{"compound": "Zn2AlO2N", "space_group": "Cmc21", "method": "r²SCAN", "electron density of states mass [m_e]": 0.28, "effective density of conduction states at 300 K [per cm³]": 3.7e+18, "distance to the next conduction band [eV]": 4.02, "hole mass [m_e]": 1.5, "hole density of states mass [m_e]": 2.7, "effective density of valence states at 300 K [per cm³]": 1.1e+20}
{"compound": "LaYNi2", "space_group": "Amm2", "method": "r²SCAN", "field gradient Vzz (La) [×10²¹ V/m²]": -5.14, "field gradient's asymmetry (La)": 0.15, "quadrupole coupling size (La) [MHz]": 25.6, "highest NQR line (La) [MHz]": 5.47, "field gradient Vzz (Y) [×10²¹ V/m²]": 2.35, "field gradient's asymmetry (Y)": 0.98}
{"compound": "Hf2NiSi3", "space_group": "Fmmm", "method": "r²SCAN", "density [g/cm³]": 9.032, "mean distance to the nearest neighbour [Å]": 2.372, "lattice constant a [Å]": 7.235, "lattice constant b [Å]": 7.660, "lattice constant c [Å]": 13.27, "mean distance from the Hf site to its 12 nearest neighbours [Å]": 2.858}
{"compound": "Sr8Rh3TaO16", "space_group": "I-4", "method": "r²SCAN", "mean Bader charge (Sr) [e]": 1.60, "mean Bader charge (Rh) [e]": 1.53, "mean Bader charge (Ta) [e]": 2.92, "mean Bader charge (O) [e]": -1.27}
{"compound": "In3C2", "space_group": "P-1", "method": "r²SCAN", "states at Fermi level [per eV per atom]": 0.267}
{"compound": "Fe3(O2)4(PO4)2", "space_group": "C2/m", "method": "r2SCAN+U", "remark": "without LO-TO splitting", "highest zone-center phonon [cm-1]": 1361}
{"compound": "Ga13Al14Ge2As27", "space_group": "R3", "system": "(10-14) surface", "method": "r²SCAN", "remark": "may be polar", "surface energy [J/m2]": 1.04}
{"compound": "AgCu2TaS4", "space_group": "P-42m", "method": "r²SCAN", "r2SCAN gap without the coupling [eV]": 2.01}
{"compound": "CaNbBi2O8", "space_group": "Cmmm", "system": "(010) surface plane, 7.1 Å slab", "method": "MACE-MPA-0 (machine-learned potential)", "surface energy [J/m2]": 0.35}
{"compound": "VCr2", "space_group": "Cmcm", "method": "r²SCAN", "states at the Fermi level per eV per atom of its element (V 3d)": 0.94, "states at the Fermi level per eV per atom of its element (Cr 3d)": 0.36}
{"compound": "EuZn2P2", "space_group": "P-3m1", "method": "r2SCAN+D4", "volume [Å³/atom]": 19.4}
{"compound": "N2S4O2", "space_group": "P-1", "method": "HSE", "theoretical band gap [eV]": 2.87}
{"compound": "ordered In0.5Ga0.5As0.25Sb0.5P0.25", "space_group": "Pm", "method": "MS2", "energy of mixing from In2Ga2AsSb3 and In2Ga2AsP3 in the Pm structure [meV/atom]": 36.94}
{"compound": "zinc-blende CdTe", "space_group": "F-43m", "system": "Cd-site Ag", "method": "r2SCAN+rVV10 with HSE06 band edges", "transition level above valence band (0/-1) [eV]": 0.18, "transition level below conduction band (0/-1) [eV]": 1.39, "experimental value": "CdTe (F-43m): defect level above the valence band = 108 meV (for Ag, acceptor), defect level above the valence band = 107.5 meV, or 0.1075 eV (for Ag, acceptor, substitutional on Cd site, photoluminescence)"}
{"compound": "Sc3P2Se", "space_group": "Immm", "method": "OFR2", "density of states within about 0.2 eV of the Fermi level [states/eV per atom]": 0.293}
{"compound": "Cs2CuNiCl6", "space_group": "I4/mmm", "method": "r2SCAN+U+rVV10", "energy above hull [meV/atom]": 50, "density [g/cm³]": 4.04}
{"compound": "ordered W0.5Mo0.5Se2", "space_group": "P-6m2", "method": "rev-vdW-DF2", "magnetic moment [μB/atom]": 0.00}
{"compound": "RbLiPaS3", "space_group": "P21/m", "method": "r2SCAN+rVV10 shifted to the HSE06 gap", "refractive index at 589 nm (at 33° from a)": 2.03, "refractive index at 589 nm (at 54° from b)": 2.32, "refractive index at 589 nm (at 36° from b)": 2.35}
{"compound": "ordered Hg0.5Cd0.5Te0.5Se0.5", "space_group": "R3m", "system": "Se-site F", "method": "r2SCAN+rVV10 with HSE06 band edges", "transition level above valence band (+1/-1) [eV]": 0.28, "transition level below conduction band (+1/-1) [eV]": 0.12}
{"compound": "Na2TbHoS4", "space_group": "P2/m", "method": "r²SCAN", "remark": "4f levels left out", "energy above hull [meV/atom]": 0.0, "density [g/cm³]": 4.58}
{"compound": "Nb2In", "space_group": "I4/mmm", "method": "PBEsol+SOC", "lowest optical phonon at the zone centre (negative if imaginary) [cm⁻¹]": 157.7}
{"compound": "CaGa4O7", "space_group": "C2/c", "system": "(100) surface, ending in half a plane of CaO over 2 O", "method": "r²SCAN", "surface energy [J/m2]": 1.13}
{"compound": "wurtz-stannite Li2CdSiS4", "system": "Si antisite on the Li site", "method": "r2SCAN with HSE06 band edges", "unpaired electrons (charge +3)": 0.00, "unpaired electrons (charge +1)": 0.00, "unpaired electrons (charge 0)": 1, "unpaired electrons (charge -1)": 0.00}
{"compound": "La3TaO7", "space_group": "C2221", "method": "HSE", "volume [Å³/atom]": 15.2}